Within r²SCAN, Ce2Ni5B4 in C2/m is found to have a 2p-projected electron count per B site in the occupied bands of 2.7 and a band center ε_2p − EF of occupied B states of -4.42 eV. BaHo2ZnO5 in Pnma was studied in r²SCAN, where its m*_DOS (electrons) equals 0.89 mₑ, its electron effective density of states (Nc) at 300 K equals 2.1e+19 cm^-3, its energy distance from the lowest conduction band to the next equals 0.00 eV, its hole effective mass mp* equals 1.1 mₑ, its mdh* equals 1.8 mₑ and its valence-band effective DOS at 300 K equals 5.9e+19 cm^-3. Within evGW0@r2SCAN, cubic RbCdF3 in Pm-3m is found to have a computed VBM–CBM gap of 6.77 eV. CrRbP₂Se₇ in C2, no. 5 was studied in r2SCAN+rVV10, where its ΔE to next VB (same spin) equals 0.04 eV. Within PBEsol, BiAlZnTe in Cm, no. 8 is found to have a frequency of the highest optical mode at Γ in the computed cell of 301.7 cm⁻¹. RbLi6NbO6 in R-3m was studied in HSE06, where its HSE06 lattice thermal conductivity in the a direction at 300 K from the phonon BTE equals 6.32 W/m-K, its b-axis lattice thermal conductivity at 300 K (HSE06, phonon BTE) equals 6.32 W/m-K, its lattice thermal conductivity along the c axis at 300 K (BTE, HSE06) equals 6.81 W/m-K, its phonon MFP at 50% of cumulative κL at 300 K from the HSE06 Boltzmann transport equation equals 31.9 nm, its mean lattice contribution to the thermal conductivity at 300 K with all elements monoisotopic (Boltzmann equation, HSE06) equals 6.58 W/m-K and its four-phonon scattering fraction for heat-carrying phonons at 300 K (BTE, HSE06) equals 6.6 %. Within r²SCAN, TiAl₄O₈ in C2/m, no. 12 is found to have a bulk modulus B0 of 186 GPa. Within GW (G0W0 from r2SCAN), Bi₂SrB₄O₁₀ in P-1, no. 2 is found to have a computed VBM–CBM gap of 5.79 eV.